Compound	Symmetry	Method	Result
TaMnPtAl	F4̄3m, cubic	SevenNet-0 (machine-learned potential)	conventional cell volume (Z = 4) 235.5 Å³
WAlO₄	C2/m, monoclinic	HISS	conventional cell volume (Z = 4) 233.3 Å³
SnCN2	R-3m	LDA	conventional cell volume (hexagonal axes) 184.2 Å³; number of formula units Z 3
HfTiFe₁₀	C2/m, monoclinic	PET-OMat-S (machine-learned potential)	conventional cell volume 297.4 Å³; number of formula units Z 2
Cs₃FeF₅	P4/mmm, tetragonal	r2SCAN+U	conventional cell volume (Z = 1) 190.9 Å³
TiPtNiAl₃	Amm2, orthorhombic	PBEsol	conventional cell volume 167.3 Å³; number of formula units Z 2
Ta₂Si	Pnma, orthorhombic	PET-OMat-S (machine-learned potential)	conventional cell volume 197.6 Å³; number of formula units Z 4; volume per atom 16.47 Å³
Rb₄NaAgLi₂Te₄	I4̄2m, tetragonal	PBEsol	conventional cell volume (24 atoms) 785.6 Å³; volume per atom 32.73 Å³
WReS₂Te₂	Pm, monoclinic	LDA	conventional cell volume (12 atoms) 258.4 Å³
NbSiC₂	P3m1, trigonal	r2SCAN	conventional cell volume 147.6 Å³; number of atoms in the cell 12
BaTiP₂O₈	P3̄m1, trigonal	SOGGA11	conventional cell volume 190.0 Å³; number of formula units Z 1
SrIr₂Ga₂	P4/nmm, tetragonal	r2SCAN	conventional cell volume 190.1 Å³; number of atoms in the cell 10; volume per atom 19.01 Å³
BiPd2O4	P-1	r2SCAN	conventional cell volume (14 atoms) 180.7 Å³
CuRu2PtZn	C2/c	HSE06	conventional cell volume (Z = 4) 273.9 Å³
SnCd₃Se₄	Pmmm, orthorhombic	r2SCAN	conventional cell volume 191.9 Å³; number of formula units Z 1
Li5AgCu4	Cmmm	PET-MAD-S 1.6 (machine-learned potential)	conventional cell volume 273.3 Å³; number of atoms in the cell 20; volume per atom 13.67 Å³
lithium niobate-type MgTiO₃	-	PET-OMAD-S (machine-learned potential)	conventional cell volume (hexagonal axes, Z = 6) 304.2 Å³
Sr₂ZrTiO₆	P4/mmm, tetragonal	LDA	conventional cell volume 127.0 Å³; number of formula units Z 1; volume per atom 12.70 Å³
Pd11Tl5	I4/mmm	r2SCAN	conventional cell volume 547.8 Å³; number of formula units Z 2
Sr₂FeN₂	I4/mmm, tetragonal	r2SCAN	conventional cell volume (Z = 2) 185.6 Å³; volume per atom 18.56 Å³
AlW	Cmm2	PBEsol	conventional cell volume (Z = 6) 184.6 Å³; volume per atom 15.38 Å³
Ba3Tl2O6	I4/mmm	r2SCAN	conventional cell volume 406.4 Å³; number of atoms in the cell 22
SrHfO3	Pnma	PBEsol	conventional cell volume (Z = 4) 268.3 Å³
Ti₃VCrN₅	R3m, rhombohedral	MACE-MPA-0 (machine-learned potential)	conventional cell volume (hexagonal axes) 272.5 Å³; number of formula units Z 3
PdNiAu6	I4/mmm	SevenNet-l3i5 (machine-learned potential)	conventional cell volume (16 atoms) 268.2 Å³
M-YTaO₄	-	MACE-MPA-0+D3(BJ) (machine-learned potential)	conventional cell volume (Z = 4) 298.2 Å³
Ga2GeO5	Pnnm	r2SCAN+U	conventional cell volume (Z = 4) 391.4 Å³
ordered BiTe₀.₅S₀.₅	P3m1, trigonal	r2SCAN	conventional cell volume 389.6 Å³; number of atoms in the cell 12
BaZnOTe	P6₃mc, hexagonal	r2SCAN+rVV10	conventional cell volume 202.7 Å³; number of formula units Z 2; volume per atom 25.34 Å³
Ta4MoW5	P4/mmm	r2SCAN+SOC	conventional cell volume 165.7 Å³; number of atoms in the cell 10
CuAsS	Pbcn, orthorhombic	r2SCAN	conventional cell volume (72 atoms) 1386 Å³
NaVO₂	C2/m, monoclinic	PBEsol	conventional cell volume 80.06 Å³; number of atoms in the cell 8